At the r2SCAN+rVV10 level, monoclinic C10H11BrClNO3 [P21, #4] shows a unit-cell volume of 537.3 Å³ and a number of formula units Z of 2.

According to r2SCAN+U+rVV10, orthorhombic CuLiNa2Br5 [Cmc21, #36] has a unit-cell volume of 873.7 Å³ and a number of formula units Z of 4.

At the CHGNet 0.3.0 (machine-learned potential) level, bcc V shows a unit-cell volume of 26.90 Å³ and a number of atoms in the cell of 2.

According to r2SCAN, HgPdS2 [P21/c] has a unit-cell volume of 167.3 Å³, a number of atoms in the cell of 8 and a volume per atom of 20.91 Å³.